First-principles data

Formula & Symmetry & Theory & Result \\
\hline
LaPd6Al4 & P-6m2 & r2SCAN & mean Bader charge (La) 1.55 e; mean Bader charge (Pd) -1.34 e; mean Bader charge (Al) 1.62 e \\
CmAs & Fm3̄m, cubic & r2SCAN+rVV10 & mean Bader charge (Cm) 1.57 e; mean Bader charge (As) -1.57 e \\
Fr4OBr2 & I4/mmm & r2SCAN+rVV10 & mean Bader charge (Fr) 0.80 e; mean Bader charge (O) -1.50 e; mean Bader charge (Br) -0.86 e \\
CaCo₃Pd₄O₁₂ & Im3̄, cubic & r2SCAN+U & mean Bader charge (Ca) 1.65 e; mean Bader charge (Co) 1.49 e; mean Bader charge (Pd) 1.42 e; mean Bader charge (O) -0.98 e \\
Bi₄CdS₇ & Cm, monoclinic & r2SCAN+rVV10 & mean Bader charge (Bi) 1.37 e; mean Bader charge (Cd) 1.00 e; mean Bader charge (S) -0.93 e \\
BiCu₂Te₃ & Cc, monoclinic & r2SCAN+rVV10 & mean Bader charge (Bi) 0.66 e; mean Bader charge (Cu) 0.21 e; mean Bader charge (Te) -0.36 e \\
MgMnTe2 & R3m & r2SCAN+rVV10 & mean Bader charge (Mg) 1.60 e; mean Bader charge (Mn) 0.99 e; mean Bader charge (Te) -1.29 e \\
RbK(BF₄)₂ & R3̄m, rhombohedral & r2SCAN & mean Bader charge (Rb) 0.94 e; mean Bader charge (K) 0.92 e; mean Bader charge (B) 2.52 e; mean Bader charge (F) -0.86 e \\